DFT results

Q: What does r2SCAN+rVV10 give for AcN (P63mc)?
A: The energy of formation is -1.33 eV per atom.

Q: What does HSE06 give for a random alloy of AlNb0.5Ta0.5O4 (C2/m)?
A: The calculated band gap is 5.27 eV.

Q: What does r2SCAN+rVV10 give for orthorhombic TlPb2Se3 (Immm, #71)?
A: The volume is 28.3 Å³ per atom.

Q: What does r2SCAN give for rhombohedral Sc4IrZnGa2 (R-3m, #166)?
A: The field gradient Vzz (Zn) is -1.29 ×10²¹ V/m², the field gradient's asymmetry (Zn) is 0.00, the quadrupole coupling size (Zn) is 3.81 MHz, the highest NQR line (Zn) is 1.14 MHz, the field gradient Vzz (Ga) is 1.23 ×10²¹ V/m² and the field gradient's asymmetry (Ga) is 0.00.

Q: What does r2SCAN+U give for orthorhombic Mn2(PO4)Cl (Pna2_1, #33)?
A: The gap slope with pressure is 11.7 meV/GPa, the calculated gap slope with log volume is -0.91 eV, the calculated least direct gap slope with log volume is -1.01 eV, the log moment slope with log volume is 0.07 and the hydrostatic bulk modulus is 77.5 GPa.

Q: What does r2SCAN give for Zr6NiBi2 (P-62m) (remark: metallic, and in good metals electrons carry most of the heat)?
A: The bulk over shear modulus is 1.86, the longitudinal sound speed is 4.76 km/s, the transverse sound speed is 2.66 km/s, the mean sound speed is 2.96 km/s, the Debye temperature is 314 K and the minimum lattice thermal conductivity is 0.71 W/(m K).

Task: estimate the r2SCAN result for HfTiRh (P4/mmm).
Answer: mean Bader charge (Hf) 0.60 e, mean Bader charge (Ti) 1.00 e and mean Bader charge (Rh) -1.60 e

Task: estimate the r2SCAN result for a tetragonal Pd5Zn4Al(110) slab (P4/mmm, #123) (6.6 Å thin film).
Answer: surface energy 1.32 J/m²